{"compound": "AgAlTe2 (101) covered by ZnSnSb2 (101), coincidence cell 2", "method": "r²SCAN+rVV10", "remark": "this method missed its lab check", "band offset CBM(ZnSnSb2) − CBM(AgAlTe2) [eV]": -1.07}
{"compound": "Pu3F8", "space_group": "#221", "method": "r²SCAN+U", "imaginary part of the interband dielectric function at 3 eV": 0.76, "imaginary part of the interband dielectric function at 5 eV": 0.59}
{"compound": "Li2IrCuH6", "space_group": "P-3m1", "method": "r2SCAN", "distance to the convex hull [meV per atom]": 39, "cohesive energy per atom [eV per atom]": 3.14, "theoretical density [g/cm^3]": 4.72, "formation energy per atom including spin-orbit coupling [eV per atom]": -0.317}
{"compound": "Mg3PoO6", "space_group": "#148", "method": "r2SCAN", "electron mass m* in the basal (ab) plane [m0]": 0.47, "electron m* (∥ c) [m0]": 0.59}
{"compound": "Cs3Ag2PuBr9", "space_group": "P-3m1", "method": "r²SCAN+U", "spontaneous magnetization [T]": 0.088, "spin polarisation P(EF) [%]": 80}
{"compound": "HfPtCu2", "space_group": "#123", "method": "PBEsol", "min. optical phonon freq. at Γ (imag. as negative) [cm-1]": 87.04}
{"compound": "InGaS3", "space_group": "#36", "method": "rVV10", "atomic volume [Å³/atom]": 23}
{"compound": "HgZn3Te4", "space_group": "Pmn21", "method": "HSE06", "high-frequency dielectric constant": 7.91, "refractive index n": 2.81, "n_max − n_min": 0.040, "reflectivity below the band gap": 0.226, "electronic contribution to the polarizability [Å³ per formula unit]": 39.4}